Computed values

DFT (r2SCAN) gives the bismuth nickel selenide BiNi3Se6 (space group R-3, #148) a density of 6.23 g/cm³, an energy above competing phases of 103 meV/atom, a cohesive energy of 3.41 eV/atom and a states at Fermi level of 0.48 per eV per atom.
PW91 gives the tungsten molybdenum carbide WMoC (space group R3m, #160) an energy of formation of -0.07 eV/atom.
r²SCAN gives 10^18.6 cm⁻³ B-doped silicon grown at a temperature of 1125 °C a log10 of the holes per cm³ of 18.60, a log10 of the solubility per cm³ of 20.04 and a supersaturation of -0.488 eV.
r²SCAN, of the electrons alone, at long wavelengths predicts that Ga3AsO6 (space group P-3, #147) has a birefringence of 0.109 and a refractive index of 1.948.